DFT results

## film of Pb₂ZrTiO₆(100) [perovskite (110)] on Sr₂Nb₂O₇(010)
r2SCAN+rVV10 with HSE06 band edges results
valence band offset Ev(Pb₂ZrTiO₆) − Ev(Sr₂Nb₂O₇): 1.65 eV

## Fm-3m PbS(110) on F-43m NdPdBi(110), fit 2
r2SCAN+rVV10 with HSE06 band edges results
remark: 4f levels left out
valence band offset Ev(PbS) − Ev(NdPdBi): -0.931 eV
conduction band offset Ec(PbS) − Ec(NdPdBi): -0.701 eV

## P4/nmm CaHCl(001) on I4/mmm La2O2Te(102)
r2SCAN+rVV10 with HSE06 band edges results
valence band offset Ev(CaHCl) − Ev(La₂O₂Te): -3.46 eV
conduction band offset Ec(CaHCl) − Ec(La₂O₂Te): -1.15 eV

## film of Sr₂TiO₄(001) on MgO(100)
r2SCAN+rVV10 with HSE06 band edges results
valence band offset Ev(Sr₂TiO₄) − Ev(MgO): 0.36 eV
conduction band offset Ec(Sr₂TiO₄) − Ec(MgO): -2.80 eV

## film of Na₄OI₂(001) on K₂PtCl₄(001)
r2SCAN+rVV10 with HSE06 band edges results
valence band offset Ev(Na₄OI₂) − Ev(K₂PtCl₄): -0.71 eV
conduction band offset Ec(Na₄OI₂) − Ec(K₂PtCl₄): -0.06 eV

## film of CaF₂(110) on tetragonal BaTiO₃(100), lattice match 2
r2SCAN+rVV10 with HSE06 band edges results
valence band offset Ev(CaF₂) − Ev(BaTiO₃): -2.48 eV
conduction band offset Ec(CaF₂) − Ec(BaTiO₃): 3.72 eV

## film of hexagonal CdS(10-10) on GaAs(111)B
r2SCAN+rVV10 with HSE06 band edges results
valence band offset Ev(CdS) − Ev(GaAs): -1.01 eV
conduction band offset Ec(CdS) − Ec(GaAs): -0.13 eV

## film of PbBr₂(001) on Si(100)
r2SCAN+rVV10 with HSE06 band edges results
valence band offset Ev(PbBr₂) − Ev(Si): -2.20 eV
conduction band offset Ec(PbBr₂) − Ec(Si): 0.202 eV